When Pt2CuIn (space group P4/mmm) is calculated with r²SCAN, the average Bader volume of Pt is 18.6 Å^3, the average Bader volume of Cu is 11.2 Å^3 and the average Bader volume of In is 13.3 Å^3.
We ran r2SCAN+rVV10 on Hg2NpO4 (space group #2) and found that its average Bader volume of Hg is 22.3 Å^3, its average Bader volume of Np is 14.8 Å^3 and its average Bader volume of O is 14.0 Å^3.
We ran r²SCAN on CaRh4Ge2 (space group #136) and found that its average Bader volume of Ca is 12.9 Å^3, its average Bader volume of Rh is 17.4 Å^3 and its average Bader volume of Ge is 15.6 Å^3.
We ran r²SCAN on Cs3LaF7 (space group #8) and found that its average Bader volume of Cs is 36.6 Å^3, its average Bader volume of La is 18.8 Å^3 and its average Bader volume of F is 18.0 Å^3.
We ran r²SCAN on Bi14MoO24 (space group #1) and found that its average Bader volume of Bi is 20.5 Å^3, its average Bader volume of Mo is 11.4 Å^3 and its average Bader volume of O is 15.3 Å^3.
When CrRu3 (space group Pmm2) is calculated with r²SCAN, the average Bader volume of Cr is 9.8 Å^3 and the average Bader volume of Ru is 14.5 Å^3.
When Ca2N2I (space group #15) is calculated with r²SCAN, the average Bader volume of Ca is 13.5 Å^3, the average Bader volume of N is 15.6 Å^3 and the average Bader volume of I is 42.8 Å^3.
We ran r2SCAN+rVV10 on C8H5Br2NO4 (space group #14) and found that its average Bader volume of C is 9.0 Å^3, its average Bader volume of H is 6.1 Å^3, its average Bader volume of O is 15.5 Å^3, its average Bader volume of N is 6.8 Å^3 and its average Bader volume of Br is 33.5 Å^3.
We ran r2SCAN+U on BaFe(SeO4)2 (space group P-1) and found that its average Bader volume of Ba is 24.2 Å^3, its average Bader volume of Fe is 9.6 Å^3, its average Bader volume of Se is 8.2 Å^3 and its average Bader volume of O is 14.7 Å^3.
When LiCa2Rh3 (space group R-3m) is calculated with r²SCAN, the average Bader volume of Li is 3.3 Å^3, the average Bader volume of Ca is 13.6 Å^3 and the average Bader volume of Rh is 25.6 Å^3.
When BaMgPd2 (space group #59) is calculated with r²SCAN, the average Bader volume of Ba is 29.7 Å^3, the average Bader volume of Mg is 8.5 Å^3 and the average Bader volume of Pd is 31.3 Å^3.
We ran r²SCAN on Sr2MgAg3Ga4 (space group #115) and found that its average Bader volume of Sr is 19.9 Å^3, its average Bader volume of Mg is 7.9 Å^3, its average Bader volume of Ag is 25.9 Å^3 and its average Bader volume of Ga is 24.3 Å^3.
When Rb3K3Te4S2 (space group P-62m) is calculated with r2SCAN+rVV10, the average Bader volume of Rb is 30.0 Å^3, the average Bader volume of K is 24.8 Å^3, the average Bader volume of Te is 54.9 Å^3 and the average Bader volume of S is 39.7 Å^3.
We ran r²SCAN on YPd3Al2 (space group #191) and found that its average Bader volume of Y is 16.4 Å^3, its average Bader volume of Pd is 24.0 Å^3 and its average Bader volume of Al is 8.0 Å^3.
When Rb2La2US6 (space group #12) is calculated with r2SCAN+rVV10, the average Bader volume of Rb is 29.3 Å^3, the average Bader volume of La is 21.6 Å^3, the average Bader volume of U is 19.9 Å^3 and the average Bader volume of S is 35.4 Å^3.
We ran r2SCAN+rVV10 on ScSiTe3 (space group #162) and found that its average Bader volume of Sc is 12.1 Å^3, its average Bader volume of Si is 15.9 Å^3 and its average Bader volume of Te is 41.7 Å^3.